DFT results

HSEsol gives Ca2PbWO6 (C2/m) a cell volume V of 277.7 Å³ and a number of formula units Z of 2. HSE06 gives Cs2SnCl5I (I4mm) a cell volume V of 656.2 Å³, a number of atoms in the cell of 18 and a volume per atom of 36.46 Å³. SCAN+rVV10 gives Cs2RbInF6 (R-3) a cell volume V (hexagonal axes, 30 atoms) of 616.2 Å³. PET-OMat-S+D3(BJ) (machine-learned potential) gives OsAsSb (Pmn21) a cell volume V (Z = 2) of 114.6 Å³.